DFT-r2SCAN run on Ca₅ZnPb₃ (space group P6₃/mcm, hexagonal) finished: (ρλ)_max (worst transport axis) = 43.7 ×10⁻¹⁶ Ω m²
DFT-r2SCAN run on In₈GaSn₂ (space group Immm, orthorhombic) finished: (ρλ)_max (worst transport axis) = 13.3 ×10⁻¹⁶ Ω m²
DFT-r2SCAN run on YZrIn₆ (space group P4/mmm, tetragonal) finished: (ρλ)_max (worst transport axis) = 16.9 ×10⁻¹⁶ Ω m²
DFT-r2SCAN run on Y₈GeAs₄S₃ (space group R3̄m, rhombohedral) finished: (ρλ)_max (worst transport axis) = 27.6 ×10⁻¹⁶ Ω m²